Calculated properties

Compound; Space group; Method; Result
InAlN2; No. 166; LDA; "volume of the unit cell (hexagonal axes) 122.9 Å³; number of formula units Z 3"
GeSi3O8; No. 9; r²SCAN; "unit cell volume 567.4 Å³; number of formula units Z 4; volume per atom 11.82 Å³"
AuCu4In; No. 216; HSE06; "conventional cell volume (Z = 4) 347.6 Å³; volume per atom 14.48 Å³"
AlAg3; No. 221; EAM (force field); "volume of the conventional unit cell (4 atoms) 67.45 Å³; volume per atom 16.86 Å³"